Simulation summary

AgCuGa2O4 [P-6m2, No. 187], interstitial O (O_i); the study of a defect (r²SCAN, against HSE06's band edges); defect's formation energy in mid-gap, under the growth that favours it: 1.23 eV; interstitial's formation energy in mid-gap, from its element: 0.13 eV